[r²SCAN+U] Lu2MnTiO6 (No. 14): average electron effective mass = 4.00 m0
[DFT (r2SCAN)] BaSc2S4 (No. 62): bulk-to-shear modulus ratio = 1.76, longitudinal sound velocity = 5.87 km s⁻¹, shear wave velocity = 3.34 km s⁻¹, average elastic wave velocity vm = 3.71 km s⁻¹, ΘD = 390 K, amorphous limit of the lattice thermal conductivity = 0.87 W/(m·K)
[hybrid DFT (HSE06)] Sr2P2TeO9 (No. 2): theoretical min. direct gap = 5.12 eV, theoretical SOC-corrected band gap = 5.06 eV, theoretical spin-orbit-corrected direct band-gap energy = 5.09 eV
[r²SCAN+rVV10] CsNaSn2Br6 (No. 146): 5p orbital population per Cs atom (occupied states) = 6.0, occupied Cs 5p band center relative to the valence band maximum = -8.41 eV, 5s orbital population per Sn atom (occupied states) = 1.9, occupied Sn 5s band center relative to the valence band maximum = -5.68 eV, 5p orbital population per Sn atom (occupied states) = 1.5, 4p orbital population per Br atom (occupied states) = 5.5